Calculations on LiMgAlH6 in #150 with DFT (r2SCAN) yield a bulk modulus K of 48 GPa.
With DFT (r2SCAN), we obtain for Ca2RhIrO6 in #12 a bulk modulus K of 175 GPa.
Calculations on SrScAg2 in #123 with DFT (r2SCAN) yield a bulk modulus K of 51 GPa.
Calculations on Mg4TeSe3 in R-3m with r²SCAN+rVV10 yield a bulk modulus K of 63 GPa.
With MACE-MPA-0 (machine-learned potential), we obtain for AISe (AgInSe2) in #156 a bulk modulus K of 41 GPa. As measured, AgInSe2 (chalcopyrite, I-42d) has a bulk modulus of 42 GPa.
With DFT (PBEsol), we obtain for Co5Al6 in #71 a bulk modulus K of 171 GPa.
With MACE-MPA-0 (machine-learned potential), we obtain for La2Zn2GeSn in P-6m2 a bulk modulus K of 59 GPa.
With DFT (r2SCAN), we obtain for Ti3Ag in #129 a bulk modulus K of 112 GPa.
Calculations on CoPt2Pd5 in #139 with EAM (force field) yield a bulk modulus K of 236 GPa.
Calculations on BaAg2InGa in Imm2 with DFT (r2SCAN) yield a bulk modulus K of 52 GPa.
Calculations on Ca2Ni5Zn5 in #47 with DFT (r2SCAN) yield a bulk modulus K of 107 GPa.
With DFT (r2SCAN), we obtain for LaCuPO in #129 a bulk modulus K of 92 GPa.
With r²SCAN+U+rVV10, we obtain for MgNiO3 in #163 a bulk modulus K of 188 GPa.